Calculated properties

compound & space group & system & method & formation energy [eV atom⁻¹] \\
\hline
triclinic LaYNi2Te5 & No. 1 & - & r2SCAN+rVV10 & -1.0 \\
orthorhombic NbPN3 & No. 38 & - & r2SCAN & -0.7 \\
monoclinic ScRe5 & No. 12 & - & r2SCAN & 0.0 \\
rhombohedral ordered AgInSe0.5S0.5Te & No. 160 & SL with (m, n) = (2, 2) & PBEsol & -0.2 \\
orthorhombic ZrAu6Zn5 & No. 65 & - & r2SCAN & -0.3 \\
tetragonal ordered Mg0.25Hg0.5Zn0.25Te & No. 115 & - & PBEsol & -0.4 \\
Nb2Ni2SiGe & Imma & - & MACE-MPA-0 (machine-learned potential) & -0.6 \\
monoclinic BaAg3Sn2 & No. 12 & - & r2SCAN & -0.3 \\
monoclinic Cs2CeY2S6 & No. 12 & - & r2SCAN+rVV10 & -2.1 \\
trigonal BaLaCuZnSi2 & No. 156 & - & r2SCAN & -0.6 \\
tetragonal Y2Pt5Si2 & No. 123 & - & r2SCAN & -1.2 \\
monoclinic LiBaBiSe3 & No. 11 & - & r2SCAN+rVV10 & -1.3 \\
monoclinic KLiSrI4 & No. 11 & - & r2SCAN+rVV10 & -1.7 \\
trigonal PbCoPtO6 & No. 163 & - & r2SCAN+U & -0.9 \\
orthorhombic HoAu3 & No. 59 & - & r2SCANh & -0.8 \\
Ag2BeSiTe4 & I-4 & - & HSEsol & -0.2 \\